DFT results

According to PBEsol, Nb2CuCS2 (P3m1) (at 10 GPa) has a lowest optical phonon at the zone centre (negative if imaginary) of 104.3 cm⁻¹.

According to HSE06, GaNbO4 (C2/m) has a lowest optical phonon at the zone centre (negative if imaginary) of 111.8 cm⁻¹.

At the HISS level, AlPO₄ (P2₁) (+2.4% biaxial strain in the (001) plane) shows a lowest optical phonon at the zone centre (negative if imaginary) of 10.14 cm⁻¹.

According to SevenNet-0 (machine-learned potential), Nb₂Ca₂O₇ (Cmc2₁) (on the lattice of Sr2Nb2O7) has a lowest optical phonon at the zone centre (negative if imaginary) of -30.78 cm⁻¹.

At the HSE06 level, TiMo₂SiC₄ (P3m1) shows a lowest optical phonon at the zone centre (negative if imaginary) of 42.85 cm⁻¹.

At the LDA level, SeO₂ (Aea2) shows a lowest optical phonon at the zone centre (negative if imaginary) of -47.89 cm⁻¹.

At the LDA level, rock-salt InSe (+2% uniaxial strain along [001]) shows a lowest optical phonon at the zone centre (negative if imaginary) of 75.40 cm⁻¹.

At the r2SCAN level, AgAu₂Cu₂ (C2/c) (+0.75% biaxial strain in the (001) plane) shows a lowest optical phonon at the zone centre (negative if imaginary) of 36.34 cm⁻¹.

At the r2SCAN level, ZnAg₂Cl₄ (I-42m) shows a lowest optical phonon at the zone centre (negative if imaginary) of 24.85 cm⁻¹, a mean electronic relative permittivity of 3.050, a long-wavelength refractive index (mean over directions) of 1.746 and a birefringence (extraordinary less ordinary index) of -0.018.

At the PBEsol level, Nb₃VC₂N₂ (P3m1) shows a lowest optical phonon at the zone centre (negative if imaginary) of 114.7 cm⁻¹, a resistivity from phonons at 300 K (in the basal plane) of 21.61 μΩ cm, a resistivity from phonons at 300 K (along c) of 54.07 μΩ cm, an electron-phonon coupling constant λ of 0.431 and an electrons' mean free path at 300 K of 4.474 nm.

At the rVV10 level, Hf₂SSe₂Te (P3m1) (-0.75% uniaxial strain along [11-20]) shows a lowest optical phonon at the zone centre (negative if imaginary) of 20.72 cm⁻¹.

At the rVV10 level, ZrTi2S3Se3 (P3m1) shows a lowest optical phonon at the zone centre (negative if imaginary) of 23.98 cm⁻¹.

According to r2SCAN, NiPt₂Ti₃ (P2₁/m) (remark: doubtful: it relaxed to a cell whose proportions differ from the given one's by over 8%) has a lowest optical phonon at the zone centre (negative if imaginary) of 61.74 cm⁻¹.

According to HSE06, Cd2ZnTe3 (P3m1) has a lowest optical phonon at the zone centre (negative if imaginary) of 29.21 cm⁻¹.

According to rVV10, Mo₂S₃Te (Pm) has a lowest optical phonon at the zone centre (negative if imaginary) of 116.6 cm⁻¹.

At the SevenNet-0 (machine-learned potential) level, PdAuNiSn2 (P3m1) shows a lowest optical phonon at the zone centre (negative if imaginary) of 33.83 cm⁻¹.

According to PBEsol, MgZrIrCo (F-43m) (+3% biaxial strain in the (110) plane) has a lowest optical phonon at the zone centre (negative if imaginary) of 148.3 cm⁻¹.

At the PET-MAD-S 1.6 (machine-learned potential) level, Mg5ZnS2Te4 (P3m1) shows a lowest optical phonon at the zone centre (negative if imaginary) of 22.91 cm⁻¹.

According to PET-MAD-S 1.6 (machine-learned potential), CdNaCs₂F₆ (Fm-3m) (+2.4% biaxial strain in the (001) plane) has a lowest optical phonon at the zone centre (negative if imaginary) of 64.91 cm⁻¹.

According to PBEsol, In₂Zn₂CaBa (P-3m1) has a lowest optical phonon at the zone centre (negative if imaginary) of 60.14 cm⁻¹.

At the r2SCAN level, AgCs₂As (Cmcm) (+3% biaxial strain in the (001) plane) shows a lowest optical phonon at the zone centre (negative if imaginary) of 34.77 cm⁻¹, a mean electronic relative permittivity of 6.159 and a long-wavelength refractive index (mean over directions) of 2.482.

According to PBEsol, Al₂InN₃ (Cc) has a lowest optical phonon at the zone centre (negative if imaginary) of 116.2 cm⁻¹, a mean electronic relative permittivity of 5.613 and a long-wavelength refractive index (mean over directions) of 2.369.

According to PBEsol, CdTa2O6 (Imm2) (on the lattice of ZnTa2O6) has a lowest optical phonon at the zone centre (negative if imaginary) of 101.7 cm⁻¹, a mean electronic relative permittivity of 5.703 and a long-wavelength refractive index (mean over directions) of 2.388.

According to PBEsol, CdAgLaAs₂ (P3m1) (on the lattice of LaAgCdP2) has a lowest optical phonon at the zone centre (negative if imaginary) of 70.22 cm⁻¹.

At the PBEsol level, Al₃Co₂ (P-3m1) shows a lowest optical phonon at the zone centre (negative if imaginary) of 203.4 cm⁻¹.

At the PBEsol level, Cu2SnS3 (Imm2) (+2% biaxial strain in the (001) plane, other dimensions held) shows a lowest optical phonon at the zone centre (negative if imaginary) of 67.38 cm⁻¹.

According to PET-OMAD-S (machine-learned potential), Al₇CdLa₂ (P4mm) has a lowest optical phonon at the zone centre (negative if imaginary) of 39.05 cm⁻¹.

According to PBEsol, Ti₂WHfC₄ (Pmmm) has a lowest optical phonon at the zone centre (negative if imaginary) of 121.9 cm⁻¹.

At the r2SCAN level, CaFe2Si2N (I4/mmm) shows a lowest optical phonon at the zone centre (negative if imaginary) of 142.3 cm⁻¹.

According to PBEsol, Mg₅CuY (P4/mmm) has a lowest optical phonon at the zone centre (negative if imaginary) of 105.4 cm⁻¹.

At the PBEsol level, Sc2ZrAgCu2Al3 (Amm2) shows a lowest optical phonon at the zone centre (negative if imaginary) of 120.5 cm⁻¹, an electron-phonon coupling constant λ of 0.392 and an electrons' mean free path at 300 K of 3.909 nm.

At the SevenNet-l3i5 (machine-learned potential) level, hexagonal Pd₂Ge (+3% biaxial strain in the (0001) plane, other dimensions held) shows a lowest optical phonon at the zone centre (negative if imaginary) of 18.68 cm⁻¹.